formula & symmetry & theory & result \\
\hline
rhombohedral Na$_{2}$LiVBr$_{6}$ (sodium lithium vanadium bromide) & R3, no. 146 & r2SCAN+U+rVV10 & m$_{n}$* parallel to the (001) plane 5.3 m₀; electron mass parallel to the c-axis 5.5 m₀ \\
KAgZrSe3 & Cmcm & r2SCAN+rVV10 & effective electron mass in the a direction 0.25 m₀; conduction-band effective mass along b 6.0 m₀; electron mass parallel to the c-axis 29 m₀ \\